Formula, Space group, Method, Result
AlAg2AsSe4, I-4, r2SCAN+rVV10, field gradient Vzz (Al) 0.35 ×10²¹ V/m²; field gradient's asymmetry (Al) 0.00; quadrupole coupling size (Al) 1.25 MHz; highest NQR line (Al) 0.376 MHz; field gradient Vzz (As) -0.76 ×10²¹ V/m²; field gradient's asymmetry (As) 0.00
Ru4WV5, P4/mmm, r2SCAN, field gradient Vzz (W) 16.3 ×10²¹ V/m²; field gradient's asymmetry (W) 0.00
Sr3Ga3Ge2TaO14, P321, r2SCAN, field gradient Vzz (Ta) -14.1 ×10²¹ V/m²; field gradient's asymmetry (Ta) 0.00; quadrupole coupling size (Ta) 1078 MHz; highest NQR line (Ta) 231 MHz
PdCa3Sr, Pmn2_1, r2SCAN+rVV10, field gradient Vzz (Sr) -3.93 ×10²¹ V/m²; field gradient's asymmetry (Sr) 0.15; quadrupole coupling size (Sr) 29.0 MHz; highest NQR line (Sr) 4.83 MHz; field gradient Vzz (Pd) 2.13 ×10²¹ V/m²; field gradient's asymmetry (Pd) 0.03
SnRhY2, P2_1/m, r2SCAN, field gradient Vzz (Rh) -15.5 ×10²¹ V/m²; field gradient's asymmetry (Rh) 0.54; field gradient Vzz (Sn) 15.2 ×10²¹ V/m²; field gradient's asymmetry (Sn) 0.16
(H3O)Fe(AsF6)2F, Pnma, r2SCAN+U+rVV10, field gradient Vzz (Fe) 10.9 ×10²¹ V/m²; field gradient's asymmetry (Fe) 0.19; field gradient Vzz (O) -16.9 ×10²¹ V/m²; field gradient's asymmetry (O) 0.03; quadrupole coupling size (O) 10.5 MHz; highest NQR line (O) 3.14 MHz
GaRhNb, P-6m2, r2SCAN, field gradient Vzz (Ga) 12.3 ×10²¹ V/m²; field gradient's asymmetry (Ga) 0.00; quadrupole coupling size (Ga) 50.8 MHz; highest NQR line (Ga) 25.4 MHz
Al4TiSc3, P4/mmm, r2SCAN, field gradient Vzz (Ti) 1.18 ×10²¹ V/m²; field gradient's asymmetry (Ti) 0.00; quadrupole coupling size (Ti) 7.07 MHz; highest NQR line (Ti) 1.51 MHz